Calculated properties

According to r²SCAN, Y$_{2}$Pt$_{2}$In (P4/mbm) has a resistivity at 300 K of 34.0 μΩ cm. At the r²SCAN level, NiGa$_{2}$ (Fm$\bar{3}$m) shows a wavelength (dip in reflectance) of 490 nm and a reflectance (dip in reflectance) of 43 %. At the r²SCAN level, La6NiAu2N (P21/c) shows a plasma frequency of 1.75 eV, a rms Fermi velocity of 2.05 ×10⁵ m/s, a resistivity times mean free path of 35.7 ×10⁻¹⁶ Ω m², a lowest plasma frequency of 1.42 eV, a highest plasma frequency of 2.16 eV and a resistivity times mean free path along best axis of 24.8 ×10⁻¹⁶ Ω m². At the r2SCAN+rVV10 level, C$_{30}$H$_{28}$O$_{4}$S$_{4}$ (P$\bar{1}$) shows an electron mass (at 17° from b) of 2.7 m_e, an electron mass (at 2° from a) of 5.0 m_e and an electron mass (normal to the ab plane) of 19 m_e. According to r²SCAN, BaNiRhSb2 (I-4m2) has an electrons per atom (filled shells, Ba 5p) of 6.0, a band centre from the Fermi level (filled shells, Ba 5p) of -13.77 eV, an electrons per atom (filled shells, Ni 3d) of 9.0, a band centre from the Fermi level (filled shells, Ni 3d) of -1.68 eV, an electrons per atom (filled shells, Rh 4d) of 8.6 and a band centre from the Fermi level (filled shells, Rh 4d) of -2.50 eV. At the r²SCAN level, PbTeO4 (C2/c) shows a field gradient Vzz (Pb) of -18.6 ×10²¹ V/m², a field gradient's asymmetry (Pb) of 0.98, a field gradient Vzz (Te) of -22.2 ×10²¹ V/m² and a field gradient's asymmetry (Te) of 0.11. According to r²SCAN, ScCoPtSn (F-43m) has an interband ε2 (3 eV) of 14 and an interband ε2 (5 eV) of 11. According to r2SCAN+rVV10, C$_{8}$H$_{4}$CuN$_{4}$NiS$_{4}$ (P4$_{2}$/mmc) has a permittivity at 633 nm (ε1) of 2.9 and a permittivity at 633 nm (ε2) of 1.2. At the r²SCAN level, Zr$_{3}$PbO (Cmcm) shows a reflectance (450 nm) of 46 %, a reflectance (550 nm) of 51 %, a reflectance (633 nm) of 51 % and a reflectance (650 nm) of 51 %. According to r2SCAN+U, Mg$_{6}$NiO$_{8}$ (Fm$\bar{3}$m) has a mean phonon frequency (Mg) of 351 cm-1, a mean phonon frequency (Ni) of 375 cm-1 and a mean phonon frequency (O) of 473 cm-1. At the r2SCAN+rVV10 level, Na2Pa2ZrSe6 (C2/m) shows a mean Bader charge (Na) of 0.86 e, a mean Bader charge (Pa) of 1.96 e, a mean Bader charge (Zr) of 1.75 e and a mean Bader charge (Se) of -1.23 e. According to r2SCAN+U, monoclinic RbKPuBr6 (Cc, #9) has a magnetisation of 0.14 T. According to r²SCAN, Ca$_{2}$ZrPt$_{3}$Si$_{4}$ (P$\bar{4}$m2) has an interband ε2 (3 eV) of 9.4 and an interband ε2 (5 eV) of 7.9. At the r²SCAN level, SrIrCu (Imma) shows a reflectance (450 nm) of 54 %, a reflectance (550 nm) of 56 %, a reflectance (633 nm) of 59 % and a reflectance (650 nm) of 59 %. At the r²SCAN level, Y3BiO3 (C2/m) shows an electron density of states mass of 4.2 m_e, an effective density of conduction states at 300 K of 2.2e+20 per cm³, a distance to the next conduction band of 0.27 eV, a hole mass of 0.29 m_e, a hole density of states mass of 1.3 m_e and an effective density of valence states at 300 K of 3.7e+19 per cm³. At the HSE06 level, the B–vacancy pair in diamond (C) (remark: B_C–v_C(-3) may not be converged; shallow levels aren't counted) shows a lowest stable charge of -3 e. At the r²SCAN level, a (0001) slab of CoCu (R$\bar{3}$m) shows a work function of 4.94 eV. According to PBEsol, In$_{4}$Bi$_{3}$P (P$\bar{4}$3m) has a transverse speed of sound in a polycrystal of 1.502 km/s and an elastic Debye temperature of 154.3 K. At the PBEsol+DMFT level, Ti$_{2}$Cu$_{2}$GeSiSb$_{2}$ (P$\bar{4}$m2) (fixed Zr$_{2}$Cu$_{2}$GeSiSb$_{2}$ cell) shows a largest lasting moment of a d shell in the paramagnet of 0.086 μB, a largest instantaneous moment of a d shell of 1.641 μB and a mass enhancement of the quasiparticles of 1.112. According to r2SCAN+U, Bi2ScCrO6 (P21/c) has an electrons per atom (filled shells, Bi 6s) of 1.8, a band centre from the valence band top (filled shells, Bi 6s) of -8.77 eV, an electrons per atom (filled shells, Bi 6p) of 1.3, a band centre from the valence band top (filled shells, Bi 6p) of -4.40 eV, an electrons per atom (filled shells, Sc 3d) of 1.2 and a band centre from the valence band top (filled shells, Sc 3d) of -3.80 eV. According to r2SCAN+rVV10, Zr$_{2}$Nb$_{4}$In (Cmmm) has a volume of 19.6 Å³ per atom. At the r²SCAN level, CsRbK$_{2}$Sb$_{2}$O$_{5}$ (Cm) shows an energy above hull of 18 meV/atom, a cohesive energy of 3.69 eV/atom, a density of 4.01 g/cm³ and a formation energy with spin-orbit coupling of -1.643 eV/atom. According to r²SCAN, NiAuPd$_{3}$Ag (P$\bar{6}$m2) has a formation energy of 0.14 eV per atom. According to PBEsol, KAg$_{2}$CuO$_{2}$ (I4/mmm) has a lowest optical phonon at the zone centre (negative if imaginary) of 33.93 cm⁻¹.